Simulation summary

At the r²SCAN level, ScZr2N2 (Immm) shows a mass per unit volume of 5.84 g/cm³, a ΔE vs. competing phases of 106 meV atom⁻¹, an E_coh per atom of 6.59 eV per atom and an electronic density of states at the Fermi level N(E_F) of 0.57 per eV per atom.
At the a learned potential level, amorphous GaGeSiSe (atomic ratio Ga:Ge:Si:Se = 7:33:18:42) shows a ρ_mass of 4.222 g/cm³, a number density n of 37.911 atoms/nm³ and a mean coordination number ⟨r⟩ of 3.223.
According to a learned potential, amorphous Al50Si25Y25 oxide has a ρ_mass of 3.389 g/cm³, a number density n of 77.948 atoms/nm³ and an average cation CN of 4.820.
According to r²SCAN+rVV10, ThTeSe (#62) has a mass per unit volume of 8.66 g/cm³, a ΔE vs. competing phases of -86 meV atom⁻¹ and an E_coh per atom of 5.67 eV per atom.